NaAg2AlBr6 (Fm-3m, no. 225) by PET-MAD-S 1.6 (machine-learned potential) => formation energy -0.83 eV/atom
ScAlN2 (Pmc21), Mg on Al's site, in the growth that favours it most by r2SCAN with HSE06 band edges => formation energy with Fermi level at valence band top (charge +2) 0.87 eV, formation energy with Fermi level at valence band top (charge -1) 2.26 eV
La2YScO6 (P21/c), at 600 K by r2SCAN meta-GGA => lattice thermal conductivity within one 100 nm grain (a) 1.4 W/(m K), lattice thermal conductivity within one 100 nm grain (b) 1.3 W/(m K), lattice thermal conductivity within one 100 nm grain (c) 1.4 W/(m K)
Ta2NbTiS8 (Pmm2) by r2SCAN+D3(BJ) => formation energy -1.32 eV/atom